First-principles data

1. silica (Ibam): r²SCAN unit cell volume (36 atoms) 465.0 Å³
2. Mg$_{3}$IrCu$_{2}$ (P$\bar{3}$m1): r²SCAN+SOC cell volume 179.6 Å³, number of atoms in the cell 12, volume per atom 14.96 Å³
3. platinum manganese (P4/mmm): optB86b-vdW unit cell volume 28.62 Å³, number of formula units Z 1
4. Hf$_{8}$GeTe$_{7}$Se$_{32}$ (C2/m): vdW-DF-cx unit cell volume 2468 Å³, number of formula units Z 2, volume per atom 25.71 Å³
5. AgSb (P$\bar{6}$m2): PBE+D3 unit cell volume (2 atoms) 46.18 Å³
6. CsKUBr6 (F-43m): GGA-PBEsol volume of the conventional unit cell 1290 Å³, number of atoms in the cell 36
7. Sc$_{2}$SeS (R3m): PET-OMAD-S (machine-learned potential) unit cell volume (hexagonal axes) 221.8 Å³, number of formula units Z 3
8. NbW$_{4}$Mo (P$\bar{1}$): r²SCAN cell volume V (6 atoms) 96.87 Å³
9. TlNbSn$_{2}$ (P6$_{3}$mc): GGA-PBE volume of the unit cell (Z = 2) 194.0 Å³
10. GaWCN (P3m1): r²SCAN unit cell volume (Z = 1) 48.85 Å³
11. CrV$_{7}$O$_{8}$ (C2/m): r²SCAN+U cell volume (Z = 2) 327.7 Å³
12. MgScCu (Cmcm): r²SCAN+SOC unit-cell volume 218.1 Å³, number of atoms in the cell 12
13. CsNb$_{3}$O$_{6}$ (P$\bar{6}$2m): r²SCAN cell volume (Z = 1) 172.3 Å³, volume per atom 17.23 Å³
14. SrZrO3 (P4/mbm): rigid-ion Morse (force field) volume of the conventional unit cell 141.2 Å³, number of atoms in the cell 10
15. Fe$_{2}$BeSi (I4/mmm): r²SCAN conventional cell volume 79.12 Å³, number of atoms in the cell 8
16. Cd5HgTe6 (C2): HSE conventional cell volume 848.2 Å³, number of formula units Z 2, volume per atom 35.34 Å³